Calculated properties

crystal; case; functional; binding energy Eb (In(Ga) (q = 0) + Li(i) (q = +1) → (In(Ga)–Li(i)) (q = +1), positive = bound) [eV]
monoclinic gallia; Li–In defect pair (Li(i)–In(Ga)); HSE06; 0.10